Simulation summary

tetragonal Al$_{2}$CuRh$_{3}$ [#123] by HSEsol+SOC -> unit cell volume (6 atoms) 76.23 Å³
rhombohedral B$_{2}$CaO$_{6}$Zr [#167] by r²SCAN -> unit cell volume (hexagonal axes, Z = 6) 687.0 Å³, volume per atom 11.45 Å³
Bi2ScAlO6 [P4/mmm] by PBEsol -> unit cell volume (10 atoms) 118.4 Å³, volume per atom 11.84 Å³
tetragonal BeP$_{2}$S$_{6}$ [#122] by r²SCAN -> unit cell volume 756.7 Å³, number of atoms in the cell 36, volume per atom 21.02 Å³
rhombohedral Ca$_{6}$MoO$_{12}$W [#148] by PET-OMAD-S (machine-learned potential) -> unit cell volume (hexagonal axes) 818.7 Å³, number of atoms in the cell 60
tetragonal As$_{2}$InRu [#127] by r²SCAN+rVV10 -> unit cell volume 290.6 Å³, number of formula units Z 4
triclinic Au$_{2}$C$_{8}$CsN$_{8}$Rb$_{5}$ [#1] by HISS+SOC (remark: doubtful: the cell isn't fully relaxed) -> unit cell volume 562.5 Å³, number of formula units Z 1
trigonal C$_{2}$Mo$_{2}$NbTa [#156] by r²SCAN -> unit cell volume 79.11 Å³, number of atoms in the cell 6
CdUO4 [Cmmm] by r²SCAN -> unit cell volume 171.0 Å³, number of formula units Z 2
rhombohedral Se$_{2}$Y$_{3}$ [#166] by r²SCAN -> unit cell volume (hexagonal axes) 400.0 Å³, number of formula units Z 3
rhombohedral CsLi$_{2}$O$_{12}$Re$_{3}$ [#167] by r²SCAN -> unit cell volume (hexagonal axes, 108 atoms) 1965 Å³
Sn3GeTe4 [P4/mmm] by PET-OMAD-S (machine-learned potential) -> unit cell volume 237.2 Å³, number of formula units Z 1
monoclinic FS$_{4}$Ti$_{3}$ [#12] by r²SCAN+rVV10 -> unit cell volume (16 atoms) 284.5 Å³
orthorhombic Ba$_{2}$FePaS$_{5}$ [#36] by r²SCAN+rVV10 -> unit cell volume 916.2 Å³, number of atoms in the cell 36, volume per atom 25.45 Å³
orthorhombic HgPb$_{2}$S$_{4}$Sn [#25] by PBEsol -> unit cell volume 190.3 Å³, number of atoms in the cell 8
trigonal Cd$_{5}$MgTe$_{6}$ [#156] by PBEsol -> unit cell volume (Z = 1) 405.4 Å³
trigonal AlCaF$_{6}$In [#149] by r²SCAN -> unit cell volume (Z = 1) 151.0 Å³
monoclinic Au$_{3}$Ca$_{2}$Co [#12] by r²SCAN -> unit cell volume 241.9 Å³, number of atoms in the cell 12
Cu3Al3Ge8Se14 [C2] by r²SCAN -> unit cell volume (56 atoms) 1322 Å³
monoclinic AcNa$_{3}$O$_{6}$Tl$_{2}$ [#12] by r²SCAN -> unit cell volume (24 atoms) 356.6 Å³, volume per atom 14.86 Å³
orthorhombic AgBa$_{3}$ [#62] by r²SCAN -> unit cell volume 802.6 Å³, number of atoms in the cell 16
triclinic C$_{22}$H$_{12}$O$_{2}$ [#1] by rVV10 -> unit cell volume 687.2 Å³, number of formula units Z 2
monoclinic Be$_{5}$Si$_{3}$Ti$_{4}$ [#3] by r²SCAN -> unit cell volume 140.5 Å³, number of atoms in the cell 12
tetragonal F$_{4}$Tl$_{2}$Zn [#139] by HSE06 -> unit cell volume (Z = 2) 246.1 Å³